Simulation summary

| Compound | Space group | System | Method | Remark | Result |
|---|---|---|---|---|---|
| lead hafnium vanadium oxide PbHfV2O8 | No. 164 | - | r2SCAN meta-GGA | - | mean atomic volume 16 A^3/atom |
| C10H12BrNO3S | No. 4 | - | r2SCAN+rVV10 | - | elastic tensor component C46 2.0 GPa |
| intermetallic Ni2RuIr | No. 8 | - | r2SCAN meta-GGA | - | DOS(EF) 0.95 per eV per atom |
| intermetallic LaPt2Ga3 | No. 63 | - | r2SCAN meta-GGA | - | spectral extent of optical hyperbolicity 0.00 eV; interband ε2 averaged over 800–2500 nm 29 |
| scandium indium nitride Sc4InN3 | No. 194 | - | r2SCAN meta-GGA | - | Vzz at the In nucleus -28.6 ×10²¹ V/m²; asymmetry parameter of the electric field gradient at In 0.00; magnitude of CQ(In) 534 MHz; max. NQR freq. (In) 89.0 MHz |
| intermetallic SrMg2AuGa | No. 107 | - | DFT (PBEsol) | - | ΔHf -0.5 eV per atom |
| SrC2 | Immm | - | r2SCAN meta-GGA | - | C 2p PDOS per atom integrated over occupied states 3.3; centre of gravity of the occupied C 2p states with respect to the top of the valence band -1.59 eV |
| cobalt palladium zirconium oxide CoPd2ZrO6 | No. 1 | - | r2SCAN meta-GGA | - | largest site-resolved magnetic moment 2.51 μB; magnetization 0.00 T; min(E_non-FM) − EFM -15 meV per magnetic atom |
| PdAuIn2 | P-3m1 | +3% biaxial strain in the (0001) plane | HSE06 hybrid DFT | without LO-TO splitting | highest phonon wavenumber at q = 0 (without LO–TO splitting) 201 1/cm |
| nickel platinum selenide NiPt2Se6 | No. 12 | - | r2SCAN+rVV10 | - | exfoliation energy 20.7 meV/Å^2; per-atom exfoliation energy 79 meV atom⁻¹; E_exf (lower-energy stacking) 23.5 meV/Å^2 |
| InAl3Te6 | P31 | (10-10) surface | r2SCAN meta-GGA | - | surface energy per unit area 0.3 J/m^2 |
| orthorhombic Ru2Si (010)/trigonal Sb2Te (0001) interface | - | - | r2SCAN+rVV10 | - | work of interfacial separation 1.74 J/m^2; smallest cross-interface atomic separation 2.55 Å; junction contact potential 0.531 eV |